Calculated properties

Ti3Zn2O8 [P63mc, hexagonal] | r²SCAN | ratio of bulk modulus to shear modulus: 2.92 | vl: 7.12 km s⁻¹ | transverse wave speed cT: 3.45 km s⁻¹ | vm: 3.88 km s⁻¹ | Debye temperature TD: 521 K | minimum lattice thermal conductivity κ_min: 1.6 W m⁻¹ K⁻¹
Sr2CuIn8 [P4/mmm] | r²SCAN (remark: metallic, and in good metals electrons carry most of the heat) | ratio of bulk modulus to shear modulus: 2.12 | vl: 3.22 km s⁻¹ | transverse wave speed cT: 1.73 km s⁻¹ | vm: 1.93 km s⁻¹ | Debye temperature TD: 194 K | minimum lattice thermal conductivity κ_min: 0.42 W m⁻¹ K⁻¹
MoAlLaO6 [P312, trigonal] | r²SCAN | ratio of bulk modulus to shear modulus: 2.74 | vl: 6.56 km s⁻¹ | transverse wave speed cT: 3.25 km s⁻¹ | vm: 3.65 km s⁻¹ | Debye temperature TD: 465 K | minimum lattice thermal conductivity κ_min: 1.3 W m⁻¹ K⁻¹
ZnLa6Si2 [Immm, orthorhombic] | r²SCAN (remark: metallic, and in good metals electrons carry most of the heat) | ratio of bulk modulus to shear modulus: 1.72 | vl: 3.38 km s⁻¹ | transverse wave speed cT: 1.93 km s⁻¹ | vm: 2.15 km s⁻¹ | Debye temperature TD: 205 K | minimum lattice thermal conductivity κ_min: 0.41 W m⁻¹ K⁻¹